Ga₃Al₅As₈ [Cm], uniaxial strain ∥ [001]: +1.5% by DFT (r2SCAN) => longest center-to-vertex distance in the Al coordination polyhedron 2.474 Å